## BC₂N in Pmmn
r2SCANh results
unit cell volume: 74.00 Å³
number of formula units Z: 2
volume per atom: 9.250 Å³

## indium orthoniobate in P2/c
HSE06 results
unit cell volume: 144.2 Å³
number of atoms in the cell: 12

## HfSnPtS₆ in P3̄1c
r2SCAN+rVV10 results
unit cell volume: 397.2 Å³
number of atoms in the cell: 18

## Ti₂Mo₃Al₅ in Pmmm
r²SCAN results
conventional cell volume (Z = 2): 306.6 Å³
volume per atom: 15.33 Å³

## SrCaTi₂O₆ in Fm3̄m
PBEsol results
cell volume: 461.1 Å³
number of atoms in the cell: 40

## lead(IV) fluoride in I4₁/a
PBE results
unit cell volume: 284.6 Å³
number of formula units Z: 4
volume per atom: 14.23 Å³

## La₂Zn in I4/mmm
r²SCAN results
cell volume (Z = 2): 182.1 Å³

## Mg₂Si₂As₃P in C2
r2SCAN+rVV10 results
cell volume V: 360.6 Å³
number of atoms in the cell: 16